compound, space group, method, result
LaZn3Ga2, C2/m, r²SCAN, energy above the ground-state hull 65 meV atom⁻¹; E_coh per atom 2.77 eV/atom; Fermi-level density of states 0.22 per eV per atom; bare Sommerfeld coefficient 3.06 mJ/(mol K²); mass density 6.95 g/cc
Nd₂Fe₂Si₂C, C2/m, r²SCAN, energy above the ground-state hull 0.0 meV atom⁻¹; Fermi-level density of states 0.29 per eV per atom; bare Sommerfeld coefficient 4.83 mJ/(mol K²); mass density 6.47 g/cc; net moment of the non-4f electrons 0.00 μB per formula unit
La₂ScAl₃, R-3m, r²SCAN, energy above the ground-state hull 7 meV atom⁻¹; E_coh per atom 4.24 eV/atom; Fermi-level density of states 0.47 per eV per atom; bare Sommerfeld coefficient 6.60 mJ/(mol K²); mass density 4.58 g/cc
Y₂IrAuC, P4/mmm, r²SCAN, energy above the ground-state hull 0.0 meV atom⁻¹; E_coh per atom 6.09 eV/atom; Fermi-level density of states 0.30 per eV per atom; bare Sommerfeld coefficient 3.55 mJ/(mol K²); mass density 10 g/cc; SOC-corrected formation energy -0.811 eV/atom
Hf₅N₂, C2/c, r²SCAN, energy above the ground-state hull 24 meV atom⁻¹; E_coh per atom 7.07 eV/atom; Fermi-level density of states 0.56 per eV per atom; bare Sommerfeld coefficient 9.17 mJ/(mol K²); mass density 13.26 g/cc; SOC-corrected formation energy -1.161 eV/atom
Mn₂CoGa, Imm2, r²SCAN, energy above the ground-state hull 40 meV atom⁻¹; E_coh per atom 3.74 eV/atom; Fermi-level density of states 0.29 per eV per atom; bare Sommerfeld coefficient 2.68 mJ/(mol K²); mass density 7.56 g/cc
Ta₂Pt₉In, P4/mmm, r²SCAN, energy above the ground-state hull 53 meV atom⁻¹; E_coh per atom 6.43 eV/atom; Fermi-level density of states 0.57 per eV per atom; bare Sommerfeld coefficient 16.2 mJ/(mol K²); mass density 19.49 g/cc; SOC-corrected formation energy -0.621 eV/atom
Cu6Zn6In, Immm, r²SCAN, energy above the ground-state hull 47 meV atom⁻¹; E_coh per atom 2.72 eV/atom; Fermi-level density of states 0.19 per eV per atom; bare Sommerfeld coefficient 5.7 mJ/(mol K²); mass density 8.34 g/cc
Ca₃Rh₂, R-3, r²SCAN, energy above the ground-state hull 63 meV atom⁻¹; E_coh per atom 3.73 eV/atom; Fermi-level density of states 0.51 per eV per atom; bare Sommerfeld coefficient 6.00 mJ/(mol K²); mass density 4.48 g/cc
Sr₃Zn₂Sn₄, C2/m, r²SCAN, energy above the ground-state hull 17 meV atom⁻¹; E_coh per atom 2.97 eV/atom; Fermi-level density of states 0.24 per eV per atom; bare Sommerfeld coefficient 4.95 mJ/(mol K²); mass density 5.40 g/cc; SOC-corrected formation energy -0.598 eV/atom
K₂CePaS₄, P2/m, r²SCAN+rVV10, energy above the ground-state hull 53 meV atom⁻¹; E_coh per atom 5.09 eV/atom; Fermi-level density of states 0.41 per eV per atom; bare Sommerfeld coefficient 7.68 mJ/(mol K²); mass density 4.43 g/cc; SOC-corrected formation energy -1.914 eV/atom
filled skutterudite Co₄GaSb₁₂, -, r²SCAN, energy above the ground-state hull 77 meV atom⁻¹; E_coh per atom 3.15 eV/atom; Fermi-level density of states 0.37 per eV per atom; bare Sommerfeld coefficient 14.8 mJ/(mol K²); mass density 7.78 g/cc; SOC-corrected formation energy -0.071 eV/atom
MgCu₂Zn₉, P6/mmm, r²SCAN, energy above the ground-state hull 55 meV atom⁻¹; E_coh per atom 1.94 eV/atom; Fermi-level density of states 0.23 per eV per atom; bare Sommerfeld coefficient 6.5 mJ/(mol K²); mass density 7.16 g/cc
TiCoGe, Pnma, r²SCAN, energy above the ground-state hull 8 meV atom⁻¹; E_coh per atom 5.00 eV/atom; Fermi-level density of states 0.49 per eV per atom; bare Sommerfeld coefficient 3.48 mJ/(mol K²); mass density 7.25 g/cc
Cs₆AgO₂, C2/m, r²SCAN+rVV10, energy above the ground-state hull 90 meV atom⁻¹; E_coh per atom 2.23 eV/atom; Fermi-level density of states 0.42 per eV per atom; bare Sommerfeld coefficient 9.00 mJ/(mol K²); mass density 3.79 g/cc
Sc4Rh7Sn6, Im-3m, r²SCAN, energy above the ground-state hull 69 meV atom⁻¹; E_coh per atom 5.13 eV/atom; Fermi-level density of states 0.45 per eV per atom; bare Sommerfeld coefficient 18.0 mJ/(mol K²); mass density 8.64 g/cc; SOC-corrected formation energy -0.792 eV/atom
Ni₂InGe, P2₁/m, r²SCAN, energy above the ground-state hull 48 meV atom⁻¹; E_coh per atom 4.10 eV/atom; Fermi-level density of states 0.39 per eV per atom; bare Sommerfeld coefficient 3.64 mJ/(mol K²); mass density 8.35 g/cc
K₃Mn₂I₈, R-3m, r²SCAN+U+rVV10, energy above the ground-state hull 111 meV atom⁻¹; Fermi-level density of states 0.53 per eV per atom; bare Sommerfeld coefficient 16.2 mJ/(mol K²); mass density 3.73 g/cc; SOC-corrected formation energy -1.058 eV/atom
Nb₂InB, P6₃/mmc, r²SCAN, energy above the ground-state hull 19 meV atom⁻¹; E_coh per atom 5.84 eV/atom; Fermi-level density of states 0.25 per eV per atom; bare Sommerfeld coefficient 2.32 mJ/(mol K²); mass density 7.83 g/cc
Ca₂GaBiP, P2₁/m, r²SCAN+rVV10, energy above the ground-state hull 110 meV atom⁻¹; E_coh per atom 3.57 eV/atom; Fermi-level density of states 0.39 per eV per atom; bare Sommerfeld coefficient 4.60 mJ/(mol K²); mass density 4.72 g/cc; SOC-corrected formation energy -0.849 eV/atom
SrPtCuGa₂, P4/nmm, r²SCAN, energy above the ground-state hull 17 meV atom⁻¹; E_coh per atom 4.06 eV/atom; Fermi-level density of states 0.43 per eV per atom; bare Sommerfeld coefficient 5.05 mJ/(mol K²); mass density 8.34 g/cc; SOC-corrected formation energy -0.640 eV/atom
Ce₆Ru₂Hg, C2/m, r²SCAN, energy above the ground-state hull 0.0 meV atom⁻¹; E_coh per atom 4.46 eV/atom; Fermi-level density of states 1.58 per eV per atom; bare Sommerfeld coefficient 33.48 mJ/(mol K²); mass density 9.25 g/cc; SOC-corrected formation energy -0.372 eV/atom
gamma-brass Ag₅Cd₈, -, r²SCAN, energy above the ground-state hull 0.0 meV atom⁻¹; E_coh per atom 1.83 eV/atom; Fermi-level density of states 0.14 per eV per atom; bare Sommerfeld coefficient 4.3 mJ/(mol K²); mass density 9.51 g/cc
ZrMnSb₂, C2/m, r²SCAN, energy above the ground-state hull 80 meV atom⁻¹; E_coh per atom 3.95 eV/atom; Fermi-level density of states 0.38 per eV per atom; bare Sommerfeld coefficient 3.60 mJ/(mol K²); mass density 6.82 g/cc; SOC-corrected formation energy -0.445 eV/atom